{"compound": "cubic FeRuRhGe", "space_group": "No. 216", "method": "PBEsol", "total spin moment per formula unit [μB]": 4.26}
{"compound": "cubic Ba₃BiI₃", "space_group": "No. 214", "method": "r²SCAN+rVV10", "magnetic moment per formula unit [μB]": 0.00}
{"compound": "tetragonal Er₄Cu₅P₇", "space_group": "No. 121", "method": "r2SCAN", "remark": "4f moments left out", "net magnetic moment [μB per formula unit]": 0.00}
{"compound": "orthorhombic Sr₅Fe₆O₁₈", "space_group": "No. 71", "method": "r2SCAN", "magnetic moment [μB/formula unit]": 22.29}
{"compound": "orthorhombic BaNpO₃", "space_group": "No. 62", "method": "r²SCAN+U", "magnetic moment [μB per formula unit]": 0.00}
{"compound": "tetragonal Mn₃Ni", "space_group": "No. 115", "method": "r2SCAN", "remark": "the magnetic order is undecided", "total magnetization per formula unit [Bohr magnetons]": 0.00}
{"compound": "trigonal Li₂AgBr₃", "space_group": "No. 164", "method": "r2SCAN", "magnetic moment [μB/formula unit]": 0.00}
{"compound": "trigonal ZrTiCr₄", "space_group": "No. 164", "method": "r2SCAN", "net magnetic moment [μB/formula unit]": 0.00}
{"compound": "monoclinic Zr₂Mn₃Al", "space_group": "No. 12", "method": "r2SCAN", "total magnetic moment [μB per formula unit]": 0.00}
{"compound": "trigonal NiTi₃Te₆", "space_group": "No. 163", "method": "r2SCAN", "total spin moment [μB/formula unit]": 0.17}
{"compound": "trigonal GaTi₃N₄", "space_group": "No. 156", "method": "r2SCAN", "total spin moment [μB/formula unit]": 0.00}
{"compound": "orthorhombic CoUSe₃", "space_group": "No. 62", "method": "r2SCAN", "total magnetic moment [μB/formula unit]": 3.0}
{"compound": "tetragonal Ba₂RuTaO₆", "space_group": "No. 123", "method": "AM05", "remark": "another spin order may be lower", "total magnetization per formula unit [Bohr magnetons]": 0.96}
{"compound": "Bi(IO3)(SeO3)", "space_group": "P21/c", "method": "r²SCAN+rVV10", "total magnetic moment per formula unit [μB]": 0.00}
{"compound": "LiBeSi", "space_group": "P4/nmm", "method": "r2SCAN", "net moment [μB/formula unit]": 0.00}
{"compound": "monoclinic As₂Se₃", "method": "r²SCAN+rVV10", "magnetic moment [μB per formula unit]": 0.00}
{"compound": "Tl2Cu2ZrTe4", "space_group": "C222", "method": "HSE06", "net magnetic moment [μB per formula unit]": 0.00}
{"compound": "rhombohedral EuOF", "method": "LDA (VWN)", "remark": "other calculations of this phase find no net moment", "total magnetic moment [μB per formula unit]": 6.0}
{"compound": "triclinic Ca₂AlCrF₁₀", "space_group": "No. 2", "method": "PBEsol", "remark": "another spin order may be lower", "magnetic moment per formula unit [μB]": 3.00}
{"compound": "rhombohedral BiFeO₃", "method": "LDA", "remark": "not the ground state", "total spin moment [μB per formula unit]": 4.06}
{"compound": "tetragonal EuPd₂Si₂", "space_group": "No. 139", "method": "PBE0", "remark": "in its own antiferromagnetic order", "total magnetization per formula unit [Bohr magnetons]": 0.00}
{"compound": "tetragonal K₃Ta(O₂)₄", "space_group": "No. 121", "method": "r2SCAN", "magnetic moment per formula unit [μB]": 0.00}
{"compound": "monoclinic Ti₆IrCu", "space_group": "No. 12", "method": "r2SCAN", "net moment [μB/formula unit]": 3.06}
{"compound": "cubic TiCu₃", "space_group": "No. 221", "method": "HSE06", "net magnetic moment [μB/formula unit]": 2.44}
{"compound": "L21 Co₂FeSn", "method": "r2SCAN", "net moment [μB/formula unit]": 6.0}
{"compound": "orthorhombic RbHgI₃", "space_group": "No. 62", "method": "r²SCAN+rVV10", "total magnetization [μB per formula unit]": 0.00}
{"compound": "monoclinic Zn₂Be₃Te₅", "space_group": "No. 5", "method": "r2SCAN", "total magnetization per formula unit [Bohr magnetons]": 0.00}
{"compound": "tetragonal In₂Se₂S", "space_group": "No. 109", "method": "r2SCAN", "total magnetic moment [μB per formula unit]": 0.00}
{"compound": "cubic Nb₃Ru", "space_group": "No. 225", "method": "r2SCAN", "total spin moment [μB per formula unit]": 0.00}
{"compound": "tetragonal Th₃RuAsO₅", "space_group": "No. 129", "method": "r2SCAN", "total magnetic moment [μB per formula unit]": 0.00}
{"compound": "tetragonal Li₂CuGa₄", "space_group": "No. 123", "method": "r2SCAN", "magnetic moment [μB/formula unit]": 0.00}
{"compound": "orthorhombic La₄PdSi₃", "space_group": "No. 25", "method": "r2SCAN", "net magnetic moment [μB/formula unit]": 0.09}